{"formula": "YW4B", "sg": "P6/mmm", "xc": "r²SCAN", "total magnetization [μB per formula unit]": 0.00}